First-principles data

## NbMoO₄ [Cmmm]
r²SCAN results
cell volume V: 141.0 Å³
number of atoms in the cell: 12

## AlHfTaO₆ [P4₂nm]
r²SCAN results
cell volume V: 198.3 Å³
number of atoms in the cell: 18

## AlSbI₆ [C2/m]
r2SCAN+D4 results
cell volume V (32 atoms): 1401 Å³

## Cs3GaF6 [Fm-3m]
r2SCAN+rVV10 results
cell volume V (Z = 4): 808.8 Å³

## Y2ScNi9 [R-3m]
GGA-PBEsol results
cell volume V (hexagonal axes): 485.4 Å³
number of atoms in the cell: 36
volume per atom: 13.48 Å³

## Na2ZnTaO4 [P-6m2]
GGA-PBE results
cell volume V: 115.3 Å³
number of atoms in the cell: 8
volume per atom: 14.42 Å³

## Mn₃Rh₄Ge [Im3̄m]
r2SCAN+rVV10 results
cell volume V (Z = 2): 219.0 Å³
volume per atom: 13.69 Å³

## Fe₂Se₃O₁₂ [P2₁/c]
r2SCAN+rVV10 results
remark: not the ground state
cell volume V (68 atoms): 898.5 Å³

## NaLiV2S4 [P-3m1]
GGA-PBEsol results
cell volume V: 120.4 Å³
number of formula units Z: 1

## Al₃B₃N₄As₂ [P3m1]
rev-vdW-DF2 results
cell volume V: 136.0 Å³
number of atoms in the cell: 12

## CsCl-type CsAu [Pm3̄m]
PET-MAD-S 1.6 (machine-learned potential) results
cell volume V (2 atoms): 77.00 Å³
volume per atom: 38.50 Å³

## wulfenite (PbMoO₄)
HSE06+D3 results
cell volume V: 350.6 Å³
number of formula units Z: 4

## TiCo₃B₂ [P6/mmm]
r²SCAN results
cell volume V (6 atoms): 57.60 Å³
volume per atom: 9.600 Å³

## V [Fd-3m]
PET-MAD-S 1.6 (machine-learned potential) results
cell volume V (24 atoms): 330.4 Å³
volume per atom: 13.77 Å³

## ordered SnS₁.₅Se₀.₅ [C2/m]
rev-vdW-DF2 results
remark: doubtful: it relaxed to a cell whose proportions differ from the given one's by over 8%
cell volume V (24 atoms): 572.5 Å³
volume per atom: 23.86 Å³

## BaCdAu2Zn [F222]
r2SCAN+SOC results
cell volume V (20 atoms): 484.8 Å³

## ordered AuInTe₀.₇₅Se₁.₂₅ [P1]
MACE-MPA-0+D3(BJ) (machine-learned potential) results
cell volume V (16 atoms): 481.1 Å³

## BaSrHf₂O₆ [P4/mmm]
GGA-PBEsol results
remark: doubtful
cell volume V: 142.0 Å³
number of formula units Z: 1

## YRhIrGe₂ [I4̄m2]
r²SCAN results
cell volume V: 174.6 Å³
number of formula units Z: 2

## TaRh₂ [Cmmm]
HSE12 results
cell volume V (Z = 4): 176.2 Å³
volume per atom: 14.68 Å³

## LiAl₂Mo₃O₈ [R3̄m]
r2SCAN+U results
cell volume V (hexagonal axes, 42 atoms): 451.9 Å³

## InGa3Se3S [P3m1]
PBE+D3(BJ) results
cell volume V (8 atoms): 197.9 Å³

## Sr2CuAsO [P21/m]
SOGGA11 results
cell volume V (10 atoms): 228.9 Å³
volume per atom: 22.89 Å³

## AgBiSeTe [R3m]
GGA-PBEsol results
cell volume V (hexagonal axes, 12 atoms): 381.2 Å³